Compound, Symmetry, Functional, "Thermopower S (undoped, T = 600 K) [uV/K]", "Thermopower S (undoped, T = 900 K) [uV/K]"
Hf2TiS6, C2/m, HSE06 + spin-orbit coupling, 134, 129